Calculated properties

NiCu2In4 in R-3m by r²SCAN -> unit cell volume (hexagonal axes, 21 atoms) 403.7 Å³
Ca4BiAsO in Cmcm by r²SCAN -> volume of the conventional unit cell (28 atoms) 693.3 Å³, volume per atom 24.76 Å³
NiAs-type vanadium monosulfide by AM05 -> unit cell volume (Z = 2) 50.83 Å³
strontium iodide (SrI2) in Pnnm by vdW-DF3-opt2 -> volume of the conventional unit cell 273.1 Å³, number of atoms in the cell 6, volume per atom 45.51 Å³